When Pd4Pt5Zn4 (I4/m) is calculated with r2SCAN, the energy above hull is 19 meV/atom, the cohesive energy is 4.32 eV/atom, the states at Fermi level is 0.46 per eV per atom, the unenhanced Sommerfeld coefficient is 14.0 mJ/(mol K²), the density is 14.6 g/cm³ and the formation energy with spin-orbit coupling is -0.402 eV/atom. We ran PBEsol+DMFT on a (10-10) film of Sc6MnAs2 (thickness: approx. 12 Å, indexing: ordered cell) and found that its electronic heat capacity coefficient γ is 17.442 mJ/(mol K²). When CuSc7S5 (Cmcm) is calculated with r2SCAN, the energy above hull is 5 meV/atom, the cohesive energy is 5.28 eV/atom, the states at Fermi level is 0.56 per eV per atom, the unenhanced Sommerfeld coefficient is 17.3 mJ/(mol K²) and the density is 3.73 g/cm³. We ran r2SCAN on η-Mo4Ni2C and found that its isochoric heat capacity (50 K) is 28.7 J/(mol K), its isochoric heat capacity (100 K) is 85.4 J/(mol K), its isochoric heat capacity (200 K) is 133.7 J/(mol K), its isochoric heat capacity (298 K) is 151.2 J/(mol K), its isochoric heat capacity (600 K) is 168.0 J/(mol K) and its isochoric heat capacity (1000 K) is 172.2 J/(mol K). We ran PBEsol+DMFT on VWB2 (Amm2) and found that its electronic heat capacity coefficient γ is 5.008 mJ/(mol K²). When CaCoF6 (R-3) is calculated with r2SCAN+U, the vibrational entropy (50 K) is 21.6 J/(mol K), the vibrational entropy (100 K) is 58.4 J/(mol K), the vibrational entropy (200 K) is 130.4 J/(mol K), the vibrational entropy (298 K) is 188.8 J/(mol K), the vibrational entropy (600 K) is 312.0 J/(mol K) and the vibrational entropy (1000 K) is 410.4 J/(mol K). When Ruddlesden-Popper Sr3Fe2O7 is calculated with r2SCAN+U, the vibrational entropy (50 K) is 13 J/(mol K), the vibrational entropy (100 K) is 61 J/(mol K), the vibrational entropy (200 K) is 175 J/(mol K), the vibrational entropy (298 K) is 268 J/(mol K), the vibrational entropy (600 K) is 458 J/(mol K) and the vibrational entropy (1000 K) is 606 J/(mol K). Experiment gives Au (Fm-3m) a density of 19.3 g/cm³ (native gold), a bulk modulus of 171.7 GPa (cubic, 298 K, adiabatic) and a heat capacity of 6.17 cal/(mol K). We ran r2SCAN on fcc Au and found that its density at 300 K is 18.33 g/cm³, its static bulk modulus is 153 GPa, its bulk modulus at 0 K is 151 GPa, its bulk modulus at 300 K is 139 GPa, its heat capacity at constant pressure at 300 K is 26.3 J/(mol K) and its specific heat at 300 K is 0.134 J/(g K). We ran r2SCAN on BaPt4Si12 (Im-3) and found that its energy above hull is 81 meV/atom, its cohesive energy is 5.14 eV/atom, its states at Fermi level is 0.55 per eV per atom, its unenhanced Sommerfeld coefficient is 22.1 mJ/(mol K²), its density is 6.95 g/cm³ and its formation energy with spin-orbit coupling is -0.387 eV/atom. We ran r2SCAN on Mg2WN3 (C2/c) and found that its energy above hull is 137 meV/atom, its cohesive energy is 5.23 eV/atom, its states at Fermi level is 0.07 per eV per atom, its unenhanced Sommerfeld coefficient is 0.96 mJ/(mol K²), its density is 6.44 g/cm³ and its formation energy with spin-orbit coupling is -0.929 eV/atom. We ran PBEsol+DMFT on Ta3CrAl2C2 (P3m1) (+3% (0001) biaxial strain) and found that its electronic heat capacity coefficient γ is 9.920 mJ/(mol K²). We ran r2SCAN on CdZnO2 (Pna2_1) and found that its vibrational entropy (50 K) is 12.8 J/(mol K), its vibrational entropy (100 K) is 34.4 J/(mol K), its vibrational entropy (200 K) is 72.4 J/(mol K), its vibrational entropy (298 K) is 102.8 J/(mol K), its vibrational entropy (600 K) is 165.6 J/(mol K) and its vibrational entropy (1000 K) is 214.8 J/(mol K).